| Formula | Space group | System | Method | Remark | Formation energy with Fermi level in mid gap [eV] |
|---|---|---|---|---|---|
| BaSrCu2Se2F2 | P4mm, tetragonal | La-for-Sr substitution, in the growth environment that most promotes this defect | r2SCAN with HSE06 band edges | further charges may be stable | 0.98 |
| Mg2Pt3O8 | C2/m, monoclinic | Mg self-interstitial, atomic chemical potentials pinned by the products of host decomposition | r2SCAN with HSE06 band edges | further charges may be stable | 3.82 |
| Ag3SbSe2S2 | C2, monoclinic | F-for-Se substitution, in the growth environment that most promotes this defect | r2SCAN+rVV10 with HSE06 band edges | - | 1.11 |
| KCu3Te2 | C2/m | Cu vacancy, site 4i at 0.09 0 0.41, in the growth that favours it most | r2SCAN with HSE06 band edges | - | -0.49 |
| Li4TaNb3O12 | R3, rhombohedral | Li on the Ta site, in the growth environment that most promotes this defect | r2SCAN with HSE06 band edges | - | 3.13 |
| Hf3SnO8 | P2 | O vacancy, site 2e at 0.23 0.92 0.33, in the growth that favours it most | r2SCAN with HSE06 band edges | further charges may be stable | 1.87 |
| Zr3Sn2Se8 | C2/m, monoclinic | Pr-for-Sn substitution, in the growth environment that most promotes this defect | r2SCAN+rVV10 with HSE06 band edges | - | -0.01 |
| CaAgScS3 | P2_1/m, monoclinic | Ca on the Ag site, in the growth environment that most promotes this defect | r2SCAN with HSE06 band edges | - | 2.20 |
| Bi6WO12 | R-3, rhombohedral | F-for-O substitution, Wyckoff site 18f, x = 0.04, y = 0.17, z = 0.88, optimal growth conditions for forming this defect | r2SCAN+rVV10 with HSE06 band edges | further charges may be stable | 0.00 |
| TlAlGeS3 | P2_1/m, monoclinic | N-for-S substitution, 2e site at (0.64, 0.25, 0.4), most favorable growth conditions for the defect | r2SCAN with HSE06 band edges | - | 1.22 |
| zinc-blende InAs | F-43m | interstitial Ni, in the growth that favours it most | r2SCAN+rVV10 with HSE06 band edges | further charges may be stable | 1.50 |
| wurtzite-stannite Cu2CdSiS4 | - | Cu vacancy, in the growth environment that most promotes this defect | r2SCAN with HSE06 band edges | - | -0.11 |
| MgHgSe2 | Cm, monoclinic | Hg vacancy, 2a (0.75, 0, 0.24), allowed μi giving the lowest defect ΔHf | r2SCAN+rVV10 with HSE06 band edges | - | 1.58 |
| BaHgSe2 | Pmc21 | Li on Hg's site, site 2b at 0.5 0.14 0.51, in the growth that favours it most | r2SCAN+rVV10 with HSE06 band edges | - | 0.43 |
| strontianite (SrCO3) | Pnma | Cl on O's site, site 4c at 0.1 0.25 0.59, in the growth that favours it most | r2SCAN with HSE06 band edges | - | 2.96 |
| 2H-GaS | - | P-for-S substitution, in the growth environment that most promotes this defect | r2SCAN+rVV10 with HSE06 band edges | - | 0.90 |
| Al4(P2S6)3 | C2, monoclinic | P vacancy, Wyckoff 4c, x = 0.19, y = 0.19, z = 0.17, in the chemical potential limit that most favors the defect | r2SCAN+rVV10 with HSE06 band edges | further charges may be stable | 1.90 |
| karrooite (MgTi2O5) | - | Li-for-Mg substitution, in the growth environment that most promotes this defect | r2SCAN with HSE06 band edges | further charges may be stable | 0.64 |
| ScSbSe3 | P21/m | Sc vacancy, in the growth that favours it most | r2SCAN+rVV10 with HSE06 band edges | further charges may be stable | -0.76 |
| Ca3Ge4 | P6_3/m, hexagonal | Sb-for-Ge substitution, 12i site at (0.09, 0.35, 0.1), under the growth conditions most favorable for the defect | r2SCAN with HSE06 band edges | - | 0.64 |
| orthorhombic PbO | - | O self-interstitial, in the growth environment that most promotes this defect | r2SCAN+rVV10 with HSE06 band edges | - | 1.30 |
| Cu2CdSiTe2S2 | Fmm2, orthorhombic | N-for-Te substitution, in the growth environment that most promotes this defect | r2SCAN with HSE06 band edges | - | 2.49 |
| Zn2SnSiN4 | Pmn21 | Pr on Zn's site, in equilibrium with the phases into which the crystal would decompose | r2SCAN with HSE06 band edges | - | 2.12 |
| antiperovskite Sr3SnO | - | H in an interstitial position, in the growth environment that most promotes this defect | r2SCAN+rVV10 with HSE06 band edges | further charges may be stable | 1.25 |